C2CaCdO6 [R-3]
functional: GGA-PBEsol
unit cell volume (hexagonal axes): 355.1 Å³
number of atoms in the cell: 30

LaNi4Y [F-43m]
functional: r2SCAN+rVV10
unit cell volume: 370.8 Å³
number of formula units Z: 4
volume per atom: 15.45 Å³

BiNO5Sr [Cm]
functional: r²SCAN
unit-cell volume (32 atoms): 480.0 Å³

NbSe6Sn2Te2Zr [Pm]
functional: rev-vdW-DF2
unit cell volume (Z = 1): 332.6 Å³

AgLiPd2Ti2 [Amm2]
functional: r2SCAN+D3(BJ)-ATM
cell volume V: 184.3 Å³
number of formula units Z: 2
volume per atom: 15.36 Å³

Al2Ca5 [Ibam]
functional: r²SCAN
unit cell volume (28 atoms): 896.0 Å³

CdF6SrZn [P312]
functional: r²SCAN
volume of the unit cell (9 atoms): 138.2 Å³

CuNb6Ni [Pm-3]
functional: HISS+SOC
unit cell volume (Z = 1): 130.4 Å³

Ga3InO6 [R3]
functional: PBEsol+D3(BJ)
cell volume (hexagonal axes): 312.6 Å³
number of formula units Z: 3

K2PdC2 [P-3m1]
functional: PET-OMAD-S (machine-learned potential)
volume of the unit cell: 117.0 Å³
number of atoms in the cell: 5

GaYN2 [Cm]
functional: PET-OMAD-S (machine-learned potential)
unit cell volume: 338.5 Å³
number of atoms in the cell: 24

FeLiSSe [P3m1]
functional: r²SCAN
cell volume: 72.85 Å³
number of formula units Z: 1
volume per atom: 18.21 Å³

Sm2Pt9Al3 [C2/c]
functional: r²SCAN
unit cell volume: 943.6 Å³
number of atoms in the cell: 56

SeTe2 [Cmcm]
functional: r2SCAN+rVV10
unit cell volume (Z = 4): 395.9 Å³

ordered Ga0.25Al0.75As0.75Sb0.25 [Imm2]
functional: PET-OMat-S (machine-learned potential)
unit cell volume (32 atoms): 806.5 Å³
volume per atom: 25.20 Å³

AlGa2SbSe3 [Cm]
functional: r²SCAN
unit cell volume: 379.8 Å³
number of atoms in the cell: 14

Ni2CuIn3 [Cmmm]
functional: r²SCAN
cell volume V (12 atoms): 209.3 Å³

GeSe2Sn [Cmc21]
functional: GGA-PBEsol
unit cell volume: 392.3 Å³
number of formula units Z: 4

CdHg3Se3Te [Amm2]
functional: MACE-MPA-0+D3(BJ) (machine-learned potential)
unit-cell volume: 495.2 Å³
number of atoms in the cell: 16
volume per atom: 30.95 Å³

BaInOSr2 [P4/mmm]
functional: HSE
unit cell volume (5 atoms): 150.2 Å³

BiFO [F-43m]
functional: HSE
cell volume (Z = 16): 1124 Å³

CuS2Sb [R-3m]
functional: GGA-PBEsol
unit cell volume (hexagonal axes, 12 atoms): 217.7 Å³

C6H2Al2Cl2O4 [P-1]
functional: HSE06+D3
volume of the conventional unit cell: 206.0 Å³
number of formula units Z: 1

C2SbTi3 [P63/mmc]
functional: r²SCAN
volume of the unit cell: 159.0 Å³
number of formula units Z: 2

In3P2As [Imm2]
functional: GGA-PBE
volume of the unit cell (Z = 2): 329.5 Å³

CoNiSn6 [R-3]
functional: GGA-PBEsol
volume of the unit cell (hexagonal axes, 24 atoms): 532.4 Å³
volume per atom: 22.18 Å³

AgCa3Mg2 [P4/mmm]
functional: HSEsol
unit cell volume (Z = 1): 173.2 Å³

SeO2Br2 [P4/mmm]
functional: mBEEF
conventional cell volume (5 atoms): 110.2 Å³
volume per atom: 22.03 Å³

Cd4Si3GeN8 [P1]
functional: SevenNet-0+D3(BJ) (machine-learned potential)
volume of the conventional unit cell: 196.1 Å³
number of atoms in the cell: 16

ordered Mg2PdGa0.5Al0.5 [P-6m2]
functional: r²SCAN
cell volume V: 143.9 Å³
number of atoms in the cell: 8

TeCl4 [C2/c]
functional: revTPSS
remark: it relaxed far from the starting structure
unit-cell volume (Z = 16): 3673 Å³

MoOS3Sr2 [Immm]
functional: r²SCAN
unit-cell volume (Z = 2): 292.2 Å³
volume per atom: 20.87 Å³